MgHfTi2C2 in P63/mmc, hexagonal / r2SCAN / net magnetic moment per formula unit 0.00 μB
MgCrHf2N4 in I-4m2, tetragonal / r2SCAN / net magnetic moment per formula unit 2.89 μB
KNiRhCl6 in P312, trigonal / PBEsol+SOC (remark: another spin order may be lower) / net magnetic moment per formula unit 2.00 μB
RbLiSi2O5 in P21/c, monoclinic / r2SCAN / net magnetic moment per formula unit 0.00 μB
Cs3CoI5 in Fm-3m, cubic / PBE / net magnetic moment per formula unit 0.00 μB
H4MnSOCl2 in C2, monoclinic / LDA (remark: another spin order may be lower) / net magnetic moment per formula unit 5.00 μB
Cd3ZnO4 in Pmn21 / HSE06 / net magnetic moment per formula unit 0.00 μB
ScTi5C4N2 in Pmmm / r2SCAN / net magnetic moment per formula unit 0.00 μB